- stannite CuZn$_{2}$InS$_{4}$ (space group I$\bar{4}$2m): derived from AMSET without the carriers' screening of phonons (r²SCAN's bands fitted to HSE06's, with spin-orbit coupling), and from the phonons' Boltzmann equation (r²SCAN+rVV10) ZT_max (p-type, T = 600 K, κ$_{ph}$ scaled from 300 K) 0.149